Calculated properties

r2SCAN gives ordered Mg0.5Hg0.5Se0.5Te0.5 (P3m1, no. 156) a unit cell volume of 249.6 Å³ and a number of atoms in the cell of 8. PET-OMat-S (machine-learned potential) gives ZnZr (Pm-3m) a volume of the unit cell of 37.27 Å³ and a number of atoms in the cell of 2. BLYP gives SnGa4S7 (Pc, no. 7) a volume of the conventional unit cell (24 atoms) of 631.4 Å³. PET-MAD-S 1.6 (machine-learned potential) gives Sn3GePb10 (R3m, no. 160) a volume of the unit cell (hexagonal axes) of 1627 Å³, a number of formula units Z of 3 and a volume per atom of 38.74 Å³. PBE+D3(BJ) predicts that MoWP2Br2 (P-6m2, no. 187) has a unit-cell volume of 107.7 Å³, a number of formula units Z of 1 and a volume per atom of 17.95 Å³. SevenNet-0 (machine-learned potential) predicts that Cd2Gd (Fd-3m) has a volume of the unit cell (24 atoms) of 595.3 Å³. r2SCAN gives Sn2InLiO6 (R3, no. 146) a cell volume V (hexagonal axes, Z = 3) of 350.4 Å³. MACE-MPA-0 (machine-learned potential) predicts that NiMnP (P-62m) has a unit cell volume (Z = 3) of 102.1 Å³. PET-OMat-S (machine-learned potential) predicts that Pd4Fe10CrV (Cmmm, no. 65) (remark: doubtful: it relaxed to a cell whose proportions differ from the given one's by over 8%) has a unit cell volume (32 atoms) of 408.5 Å³. r2SCAN gives Cu2Cr6CN (Fm-3m, no. 225) a cell volume V (Z = 4) of 430.3 Å³ and a volume per atom of 10.76 Å³. PET-OMat-S (machine-learned potential) gives SnAuSb2 (Cmmm, no. 65) a unit cell volume of 213.5 Å³, a number of atoms in the cell of 8 and a volume per atom of 26.68 Å³. HSE06+D3(BJ) predicts that Ga2In2STeSe2 (Pm, no. 6) has a unit cell volume of 212.0 Å³ and a number of formula units Z of 1.